Computed values

Formula & Space group & System & Functional & Result \\
\hline
HfZrO4 & Cmmm & Si on Zr's site & DD-RSH-CAM & photoluminescence linewidth at 300 K for recombination of a conduction-band electron with the defect in charge state +1 0.80 eV \\
LaY$_{3}$Ga$_{2}$ & Pmc2$_{1}$ & - & r2SCAN & magnetic moment per atom 0.3 Bohr magnetons per atom \\
Ru$_{2}$ZrGe & Fm$\bar{3}$m & - & r2SCAN & electron DOS effective mass 3.5 m_0; CB effective density of states at 300 K 1.7e+20 cm⁻³; E$_{CB2}$ − E$_{CB1}$ 0.00 eV; effective mass (holes) 0.14 m_0; hole DOS effective mass 0.31 m_0; effective DOS N$_{v}$ (T = 300 K) 4.4e+18 cm⁻³ \\
Ba$_{2}$AuZn$_{3}$Ga$_{4}$ & P$\bar{4}$m2 & - & r2SCAN & unscreened Drude plasma frequency ħω_p 4.86 eV; lowest unscreened intraband plasma energy over electric-field directions 3.81 eV; lowest plasmon energy 10.98 eV; Q$_{LSP}$ (−ε′/ε″) at 633 nm 0.40; solar absorptance of an opaque sample 37 %; daylight transmission at 10 nm thickness 29 % \\